Computed values

formula  symmetry  functional  remark  result
Fe<sub>6</sub>PbSi  P4/mmm, tetragonal  r²SCAN  doubtful: it relaxed to a cell whose proportions differ from the given one's by over 8%  cell volume (Z = 1) 104.9 Å³
HfZrO<sub>4</sub>  P2<sub>1</sub>, monoclinic  r²SCAN  -  cell volume 140.0 Å³; number of atoms in the cell 12
WO3  Cmcm  PBE  -  cell volume (16 atoms) 230.1 Å³
Li<sub>3</sub>SrAlTe<sub>4</sub>  P-43m, cubic  PBE  -  cell volume 286.4 Å³; number of formula units Z 1
Li4Ag5CuCd4In10S24  P-4  r2SCAN+rVV10  -  cell volume 1127 Å³; number of formula units Z 1
Sc<sub>2</sub>Mn<sub>2</sub>CoNi<sub>3</sub>  Fmmm, orthorhombic  HSE06  -  cell volume 462.2 Å³; number of atoms in the cell 32
PbHgTe<sub>2</sub>  P4/mmm, tetragonal  vdW-DF2  -  cell volume 296.7 Å³; number of atoms in the cell 8; volume per atom 37.09 Å³
Ba5Mg  C2/m  PBEsol  -  cell volume 617.4 Å³; number of formula units Z 2; volume per atom 51.45 Å³
Ir5Pt  Cmmm  PET-MAD-S 1.6 (machine-learned potential)  -  cell volume 172.9 Å³; number of formula units Z 2
BiNiO<sub>3</sub>  R3c, rhombohedral  PBEsol  -  cell volume (hexagonal axes) 333.1 Å³; number of atoms in the cell 30; volume per atom 11.10 Å³
AuIn  I4<sub>1</sub>/amd, tetragonal  r²SCAN  -  cell volume (8 atoms) 162.6 Å³
LaCuPt<sub>4</sub>  Cmmm, orthorhombic  PET-OMat-S (machine-learned potential)  -  cell volume (12 atoms) 220.0 Å³
Sc<sub>5</sub>SiTe<sub>5</sub>  C2/m, monoclinic  r²SCAN  -  cell volume (Z = 2) 583.8 Å³
VMo  Pm-3m  HSE06  -  cell volume 28.13 Å³; number of atoms in the cell 2
Ba<sub>3</sub>CaZn<sub>4</sub>  P4/mmm, tetragonal  r²SCAN  -  cell volume 250.6 Å³; number of formula units Z 1
YNiGe<sub>3</sub>  Cmmm, orthorhombic  revPBE  -  cell volume (20 atoms) 373.0 Å³